Simulation summary

Compound  Space group  Functional  Result
Ti4PdPt3Ge4  P-43m  DFT (PBEsol)  unit-cell volume (Z = 1) 206.5 Å³
InAl3N3As  Pm  r2SCAN+SOC  unit-cell volume 112.5 Å³; number of formula units Z 1
LiAlH4  I41/a  DFT (PBEsol)  unit-cell volume (24 atoms) 202.9 Å³
Pd5Pb3  C2/c  r2SCAN meta-GGA  unit-cell volume 606.7 Å³; number of atoms in the cell 32